When LaPd5 (P6/mmm) is calculated with DFT-PBEsol, the volume of the unit cell is 107.4 Å³ and the number of formula units Z is 1.
When GaAl2B2N5 (Imm2) is calculated with DFT-PBEsol, the volume of the unit cell is 172.2 Å³ and the number of formula units Z is 2.
We ran DFT-HSE06 on tetragonal Al1 Eu2 Zn7 (No. 115) and found that its volume of the unit cell is 204.8 Å³ and its number of formula units Z is 1.
We ran DFT-HSE06 on orthorhombic Al5 Ti2 W1 (No. 47) and found that its volume of the unit cell (8 atoms) is 123.8 Å³ and its volume per atom is 15.48 Å³.